Computed values

Q: What does r²SCAN give for Al2(SeO3)3 (P63/m) (at 600 K)?
A: The κ-weighted median phonon group velocity for transport along the most conductive direction is 2.9 km s⁻¹ and the median phonon lifetime (heat-carrying modes, κ_max direction) is 5.2 ps.

Q: What does r²SCAN give for monoclinic CrVS3 (P21/m) (temperature: 300 K)?
A: The median velocity of phonons carrying heat along the worst-conducting direction is 2.2 km s⁻¹ and the median phonon scattering time for heat-carrying modes in the direction of poorest heat conduction is 26 ps.

Q: What does r²SCAN give for orthorhombic SrSbO2Cl (Cmcm) (temperature: 600 K)?
A: The median velocity of phonons carrying heat along the worst-conducting direction is 1.7 km s⁻¹ and the median phonon scattering time for heat-carrying modes in the direction of poorest heat conduction is 6.6 ps.

Task: estimate the r²SCAN+rVV10 result for rhombohedral CrZr3S8 (R-3m) (temperature: 600 K).
Answer: κ-weighted median phonon group velocity for transport along the most conductive direction 2.9 km s⁻¹ and median phonon lifetime (heat-carrying modes, κ_max direction) 8.2 ps

Q: What does r²SCAN+rVV10 give for ZrTe5 (Cmcm) (at 300 K)?
A: The median velocity of phonons carrying heat along the worst-conducting direction is 1.4 km s⁻¹ and the median phonon scattering time for heat-carrying modes in the direction of poorest heat conduction is 68 ps.

Task: estimate the r²SCAN+rVV10 result for rhombohedral BiCuP2Se6 (R-3) (temperature: 300 K).
Answer: median velocity of phonons carrying heat along the worst-conducting direction 1.3 km s⁻¹ and median phonon scattering time for heat-carrying modes in the direction of poorest heat conduction 27 ps

Q: What does r²SCAN give for orthorhombic BaSm2O4 (Pnma) (temperature: 600 K)?
A: The median velocity of phonons carrying heat along the worst-conducting direction is 1.9 km s⁻¹ and the median phonon scattering time for heat-carrying modes in the direction of poorest heat conduction is 8.3 ps.

Q: What does r²SCAN+rVV10 give for monoclinic AgAlP2S6 (C2) (temperature: 300 K)?
A: The κ-weighted median phonon group velocity for transport along the most conductive direction is 2.5 km s⁻¹ and the median phonon lifetime (heat-carrying modes, κ_max direction) is 5.1 ps.

Task: estimate the r²SCAN result for tetragonal SrLa2Ta2N6 (I4/mmm) (temperature: 300 K).
Answer: median velocity of phonons carrying heat along the worst-conducting direction 1.9 km s⁻¹ and median phonon scattering time for heat-carrying modes in the direction of poorest heat conduction 13 ps

Q: What does r²SCAN give for tetragonal K2ScSi4O10F (I4/m) (temperature: 300 K)?
A: The median vg of heat-carrying phonons is 2.1 km s⁻¹.